Within r2SCAN+U, GaCoLu2O6 (No. 14) is found to have a volume of 10.3 Å3/atom.

Within r²SCAN, L12 ScAl3 (Pm-3m) (+0.8% biaxial strain in the (111) plane) is found to have a near-Fermi-level density of states (DOS, window half-width ≈ 0.2 eV) of 0.308 states/eV per atom, a mean Fermi velocity ⟨vF⟩ of 7.698 10⁵ m/s, a free-carrier plasma energy averaged over all directions of 5.881 eV, an unscreened plasma energy in the basal plane of 5.872 eV, a Drude plasma frequency for light polarized along c of 5.897 eV and an orientationally averaged ρλ figure of merit of 13.34 10⁻¹⁶ Ω m².

Within r2SCAN+rVV10, BiLuSe3 (No. 160) is found to have a density ρ of 7.45 g/cm³, an E_hull (compound itself excluded from the hull) of 37 meV atom⁻¹ and a crystal binding energy relative to isolated atoms of 4.28 eV/atom.

Zn6Zr2La (No. 191) was studied in r²SCAN (remark: the magnetic order is undecided), where its largest atom-resolved magnetic moment equals 0.23 Bohr magnetons, its μ_0M_s equals 0.06 T, its modulus of the electron spin polarization P(EF) equals 22 % and its FM stabilisation energy against the most favourable competing order equals 3 meV per magnetic atom.

Within PBE, Al2Mo (No. 191) is found to have an enthalpy of formation of -0.14 eV/atom.

Li7NbO4F4 (Fmm2) was studied in r²SCAN, where its volume equals 8.5 Å3/atom.

ZrSiGeO6 (No. 3) was studied in HSE06@PBE, where its calculated energy band gap equals 6.26 eV.

Y2ZnCu (Fm-3m) was studied in PBE (remark: doubtful), where its near-Fermi-level density of states (DOS, window half-width ≈ 0.4 eV) equals 0.864 states/eV per atom.

Within r2SCAN+rVV10, Al4MgO7 (No. 148) is found to have a volume of 13.2 Å3/atom.

NiSr2TlO5 (No. 46) was studied in r2SCAN+U, where its net magnetic moment μ equals 0.00 μB/atom.

Within PBEsol, TiTaCu2 (Pmmm) (remark: without LO-TO splitting) is found to have an ω_max(Γ) of 270 1/cm.

Within r²SCAN, Hf5RhGe3 (P63/mcm) is found to have a density ρ of 12.15 g/cm³, an E_hull (compound itself excluded from the hull) of 145 meV atom⁻¹, a crystal binding energy relative to isolated atoms of 6.09 eV/atom and an electronic density of states at the Fermi level N(EF) of 0.56 per eV per atom.